Calculated properties

Calculations on a pair made of Ca at the Hf position and Ta at the Hf position (Ca_Hf–Ta_Hf) in baddeleyite-type HfO2 with r2SCAN yield a metastable (0/-) charge transition level above the VBM of 0.07 eV. Calculations on W at the Hf position (W_Hf) in HfZrO4 (Pc) (chemically ordered alloy) with HSE06 (remark: some electrons of W_Hf(-3) may be the host's own) yield a metastable (2-/3-) charge transition level above the VBM of 4.99 eV and a metastable (2-/3-) charge transition level below the CBM of 0.59 eV. With HSE06, we obtain for In vacancy in InGaZnO4 (P2/m) (an ordered alloy) (remark: the host may rearrange around v_In(0)) a metastable (0/-) charge transition level above the VBM of 1.49 eV and a metastable (0/-) charge transition level below the CBM of 1.49 eV.